C6Te2F12 (space group P21/c) by r2SCAN+rVV10 => ε_STH − ε_VBM 0.30 eV, hole self-trapping energy 0.11 eV
alpha-KHF₂ (space group I4/mcm, #140) by r2SCAN+rVV10 => ε_STH − ε_VBM 5.62 eV, hole self-trapping energy 2.484 eV